Calculated properties

Within MACE-MPA-0 (machine-learned potential), tetragonal Co₂Ni₂GeSi [P4mm] is found to have a unit cell volume of 70.17 Å³ and a number of formula units Z of 1.
SrCaTa2O6 [Pmc21] was studied in r2SCAN, where its unit cell volume equals 253.0 Å³, its number of formula units Z equals 2 and its volume per atom equals 12.65 Å³.
Within PET-OMat-S (machine-learned potential), MnPt2Sb [Fm-3m] is found to have a cell volume (Z = 4) of 275.4 Å³ and a volume per atom of 17.21 Å³.
Within r2SCAN, LuMnSn2 [Pbam] is found to have a volume of the conventional unit cell of 1057 Å³ and a number of atoms in the cell of 48.
Within r²SCAN+rVV10, Ga2Te2BrCl [Cm] is found to have a conventional cell volume of 379.8 Å³ and a number of formula units Z of 2.
Within r2SCAN, Mg3Nb2O8 [P21/c] is found to have a cell volume V (Z = 2) of 370.2 Å³.
orthorhombic Mg₄AuHg [Pmc2₁] was studied in r2SCAN, where its cell volume V equals 236.9 Å³ and its number of formula units Z equals 2.
Within PBEsol, rhombohedral CdHgAsBr [R3m] is found to have a volume of the conventional unit cell (hexagonal axes, Z = 3) of 370.0 Å³.
Within PBEsol, monoclinic Ba₃Ag₂Sb₄ [C2/m] is found to have a unit cell volume of 571.9 Å³ and a number of atoms in the cell of 18.
tetragonal YPt₂Ga₂ [P4/nmm] was studied in r2SCAN, where its unit cell volume (10 atoms) equals 182.5 Å³ and its volume per atom equals 18.25 Å³.
Within r2SCAN, tetragonal TiNi₄As₂ [P4₂/mnm] is found to have a volume of the unit cell of 177.2 Å³ and a number of atoms in the cell of 14.
SrScPt2Zn [I-4m2] was studied in r²SCAN+SOC, where its unit-cell volume equals 211.0 Å³ and its number of atoms in the cell equals 10.
cubic CsCaI₃ was studied in r²SCAN+rVV10, where its unit-cell volume equals 228.0 Å³, its number of atoms in the cell equals 5 and its volume per atom equals 45.60 Å³.
Within r2SCAN, eta-Ti₄Ni₂O is found to have a unit cell volume of 1437 Å³ and a number of atoms in the cell of 112.
Within PET-MAD-S 1.6 (machine-learned potential), monoclinic Pb₂ZrGeN₄ [Cm] is found to have a unit-cell volume of 263.6 Å³ and a number of formula units Z of 2.
Au4Cu3 [I4/mmm] was studied in r2SCAN, where its cell volume (14 atoms) equals 209.5 Å³ and its volume per atom equals 14.96 Å³.